Simulation summary

Task: estimate the r2SCAN+rVV10 result for amorphous As45Ge20Se35 (remark: a learned potential made the glass).
Answer: vibrational entropy at 300 K 4.67 k_B per atom and zero-point energy 28.3 meV/atom

Q: What does r2SCAN+rVV10 give for AgCuIn2Te4 (I-42m)?
A: The isochoric heat capacity (50 K) is 98.4 J/(mol K), the isochoric heat capacity (100 K) is 158.4 J/(mol K), the isochoric heat capacity (200 K) is 187.2 J/(mol K), the isochoric heat capacity (298 K) is 193.6 J/(mol K), the isochoric heat capacity (600 K) is 198.4 J/(mol K) and the isochoric heat capacity (1000 K) is 199.2 J/(mol K).

Task: estimate the DFT-r2SCAN result for CdAlBiSe (R3m).
Answer: lowest optical phonon at the zone centre (negative if imaginary) 37.00 cm⁻¹, mean linear thermal expansion coefficient at 300 K 6.840 10⁻⁶/K, thermal expansion coefficient across the c axis at 300 K 7.264 10⁻⁶/K, thermal expansion coefficient along the c axis at 300 K 5.991 10⁻⁶/K, mean Grüneisen parameter at 300 K 0.747 and heat capacity at constant pressure at 300 K 94.64 J/(mol K)

Task: estimate the DFT-r2SCAN result for Co₅Fe₆WY (Imm2, No. 44).
Answer: energy above hull 195 meV/atom, cohesive energy 4.88 eV/atom, states at Fermi level 0.64 per eV per atom, unenhanced Sommerfeld coefficient 19.6 mJ/(mol K²), density 8.83 g/cm³ and formation energy with spin-orbit coupling 0.020 eV/atom